DFT results

| formula | symmetry | system | theory | remark | result |
|---|---|---|---|---|---|
| Cs1 Cu1 S1 | Cmcm | +1.2% uniaxial strain along [010] | r2SCAN | without LO-TO splitting | top zone-centre optical mode 420 cm-1 |
| Cr1 O6 Sn1 Sr2 | C2/m | - | r2SCAN+U | - | shortest Cr–O distance 1.90 Å; shortest Sn–O distance 2.03 Å; shortest Sr–O distance 2.52 Å |
| B2 Co3 Ho1 | P6/mmm | - | r2SCAN | - | highest spin magnetic moment μ<sub>spin</sub> in any atom-centred sphere with 4f moments left out 0.60 μB |
| Ag2 Cd1 S3 Si1 Te1 | Cm | (111) facet, outermost layer Ag, subsurface S, from the bulk band edges | r2SCAN | - | surface electron affinity (EA) 4.43 eV |
| B2 Ce1 Mn3 | P6/mmm | - | WC | - | total magnetic moment per atom 0.65 Bohr magnetons per atom |
| Fe1 O7 Sr3 Ti1 | I4mm | - | r2SCAN+U | - | reflectance at 450 nm 21 %; reflectance at 550 nm 19 %; reflectance at 633 nm 16 %; reflectance at 650 nm 15 % |
| Sr3 Zn2 | Cmmm | (061) facet | r2SCAN | perhaps lowered by a distortion | specific surface energy 0.48 J/m^2 |
| tungsten diselenide/molybdenum disulfide van der Waals heterostructure | - | - | HSE06 with r2SCAN's spin-orbit shift | - | theoretical band gap E<sub>g</sub> of the bottom layer 2.07 eV; theoretical band gap E<sub>g</sub> of the top layer 1.72 eV |
| BaZnSi3O8 | P-1 | - | r2SCAN | - | phonon cutoff frequency 1178 cm-1; highest zone-center longitudinal optical phonon frequency 1178 cm-1; average phonon frequency ⟨ω⟩ 469 cm-1; Debye temperature θ<sub>D</sub> from the average phonon frequency 899 K; widest gap in the phonon density of states 132 cm-1; phonon zero-point energy E<sub>ZP</sub> 87.2 meV atom⁻¹ |
| Cl4 Li2 Mn1 | Imma | - | r2SCAN+U | - | Néel temperature 2.2 K; mean-field estimate of the ordering temperature 3.6 K; Curie-Weiss temperature θ<sub>CW</sub> -2.6 K; spin-wave bandwidth 0.77 meV; maximum magnon velocity 0.25 km s⁻¹; slowest magnon speed 0.08 km s⁻¹ |
| Bi1 Nd1 | Fm-3m | - | r2SCAN+rVV10 | - | K<sub>0</sub> 57 GPa |
| Ir4 Rh5 Zn1 | P4/mmm | iridium-193 Mössbauer spectra | r2SCAN | - | average isomer shift relative to Ir metal 0.47 mm/s |
| F1 Mg1 Na2 O4 P1 | Pbcn | - | r2SCAN shifted to the HSE06 gap | - | direct absorption edge (α = 1 μm⁻¹) 7.99 eV; theoretical excess of the optical onset over the energy gap 1.22 eV; direct absorption edge (α = 10 μm⁻¹) 8.48 eV; coefficient of direct absorption for 589 nm light 0.00 per μm; ideal solar cell efficiency for a 0.5 μm thick absorber with direct absorption only 0.0 % |
| Mo1 O6 Sr2 Zr1 | P2<sub>1</sub>/c | - | r2SCAN+U | - | convex hull distance ΔE<sub>hull</sub> 4 meV atom⁻¹; density 5.68 g/cm³ |
| As2 Ga3 Sb1 | I-4m2 | - | PET-OMat-S+D3(BJ) (machine-learned potential) | - | volume 24.9 A^3/atom |
| Ca2 O10 Si2 Ti1 Zr1 | P-1 | manganese-for-zirconium substitution, in the growth that favours it most | r2SCAN with HSE06 band edges | further charges may be stable | E<sub>f</sub>(q = -2, E<sub>F</sub> = E<sub>VBM</sub>) 7.45 eV |
| Fe1 Pt5 | Cmmm | - | r2SCAN | - | Fe-site μ<sub>spin</sub> magnitude (incl. SOC) 3.54 μB; Pt-site μ<sub>spin</sub> magnitude (incl. SOC) 0.33 μB; total spin moment (SOC included) 5.07 μB per formula unit |
| F6 Sn1 Ti1 | P2/c | - | r2SCAN+rVV10 | - | 2p-projected electron count per F site in the occupied bands 5.5; occupied F 2p band centre relative to the VBM -3.39 eV |
| Cd2Hg3Te5 | Imm2 | (100) surface, 4.6 Å film | HSE06 | - | surface ionization energy 5.60 eV |
| In2 Pd1 Pt2 Ti3 Zn1 | Amm2 | - | r2SCAN | - | K<sub>0</sub> 148 GPa |
| V2CTe2 | R-3m | - | r2SCAN+rVV10 | - | energy cost of exfoliation per unit area (ΔE<sub>exf</sub>) 23.0 meV/Å^2; E<sub>exf</sub> per atom 42 meV atom⁻¹; exfoliation energy from a more stable stacking 26.5 meV/Å^2; monolayer density of states at the Fermi level 0.40 per eV per atom; single-layer work function Φ 4.46 eV |
| Au1 Zn1 Zr1 | P6<sub>3</sub>/mmc | - | r2SCAN | - | 4d-projected electron count per Zr site in the occupied bands 3.4; Zr 4d-band center vs. E<sub>F</sub> (occupied states) -2.24 eV; 5d-projected electron count per Au site in the occupied bands 9.6; Au 5d-band center vs. E<sub>F</sub> (occupied states) -5.35 eV; 3d-projected electron count per Zn site in the occupied bands 9.9; Zn 3d-band center vs. E<sub>F</sub> (occupied states) -7.65 eV |
| Cu11 O26 V6 | P-1 | - | r2SCAN | - | phonon cutoff frequency 990 cm-1; highest zone-center longitudinal optical phonon frequency 990 cm-1; average phonon frequency ⟨ω⟩ 369 cm-1; Debye temperature θ<sub>D</sub> from the average phonon frequency 707 K; widest gap in the phonon density of states 57 cm-1; phonon zero-point energy E<sub>ZP</sub> 68.6 meV atom⁻¹ |
| Ag1 Pd2 Sc4 | R-3m | - | r2SCAN | - | reflectance at 450 nm 29 %; reflectance at 550 nm 43 %; reflectance at 633 nm 52 %; reflectance at 650 nm 52 % |
| Bi1 Cu1 Sn1 | R-3m | at 3 GPa | HISS | - | theoretical VBM–CBM gap 0.00 eV |
| Cd1 Cl6 Mn1 Na2 | R3 | - | r2SCAN+U | - | splitting between the top valence band and the next same-spin band 0.15 eV |
| Br2 F4 Ge1 Rb2 | I4/mmm | - | r2SCAN+rVV10 | - | main component V<sub>zz</sub> of the EFG tensor at Rb -2.73 ×10²¹ V/m²; EFG asymmetry parameter η at the Rb site 0.00; absolute value of eQV_zz/h at the rubidium nucleus 8.81 MHz; highest nuclear quadrupole resonance frequency of rubidium 4.41 MHz; main component V<sub>zz</sub> of the EFG tensor at Ge 6.12 ×10²¹ V/m²; EFG asymmetry parameter η at the Ge site 0.00 |
| ZrCaPdTi glass (atomic ratio Zr:Ca:Pd:Ti = 48:25:18:9) | - | - | r2SCAN | a learned potential made the glass | density 5.172 g/cm³; mean coordination number 12.0; mean bond length 3.243 Å; per-atom formation energy -0.0905 eV/atom |
| shannonite (Pb<sub>2</sub>O(CO<sub>3</sub>)) | - | - | r2SCAN | - | α<sub>h</sub> 7.12; effective LO phonon energy ħω_LO 36 meV |
| Se2 Si1 Te1 Y4 | P2/m | - | r2SCAN+rVV10 | - | G 46.1 GPa; Young's modulus E 115 GPa; Poisson's ratio ν 0.24; density 5.45 g/cm³; bulk modulus (K) 74.3 GPa; universal elastic anisotropy index 0.94 |
| Sc2HfRu3 | P-3m1 | - | r2SCAN | metallic, and in good metals electrons carry most of the heat | B/G ratio 2.28; longitudinal speed of sound 5.32 km s⁻¹; shear-wave speed c<sub>s</sub> 2.80 km s⁻¹; average sound speed v<sub>avg</sub> 3.13 km s⁻¹; Debye temperature T<sub>D</sub> 366 K; lower limit of lattice thermal conductivity 0.94 W/m·K |
| K2ZrS4 | Pbca | - | r2SCAN+rVV10 | - | C<sub>11</sub> 61.7 GPa; C<sub>12</sub> 10.3 GPa; C<sub>13</sub> 18.7 GPa; C<sub>22</sub> 32.9 GPa; C<sub>23</sub> 19.3 GPa; C<sub>33</sub> 49.0 GPa |